Calculated properties

Calculations on orthorhombic Ni2CuAl5 (Imm2) with DFT (r2SCAN) yield an a-axis length of 3.645 Å, a unit-cell edge length b of 3.739 Å, a c-axis length of 15.39 Å, a volumetric mass density of 5.001 g/cm³ and a nearest-neighbor distance averaged over all atoms of 2.578 Å. With DFT (r2SCAN), we obtain for CaYCu2Si2 (P-3m1) an imaginary part of the dielectric constant due to interband transitions at 3 eV of 3.9 and an imaginary part of the dielectric constant due to interband transitions at 5 eV of 8.4. Calculations on Pm-3m LaZn (110)/Pnma ScAlO3 (001) with r²SCAN+rVV10 with HSE06 band edges (remark: this method failed a lab check: a barrier's change between two metals on one substrate) yield a φBn of 2.31 eV and a φBp of 4.23 eV. With r²SCAN+rVV10 with HSE06 band edges, we obtain for a hydrogen interstitial (H_i) in monoclinic Cu2ZrTe3 (C2/m) (in the growth that favours it most) a ΔEf(q = +1) with the Fermi energy at the VBM of 1.64 eV, a ΔEf(q = 0) with the Fermi energy at the VBM of 1.58 eV and a ΔEf(q = -1) with the Fermi energy at the VBM of 1.65 eV.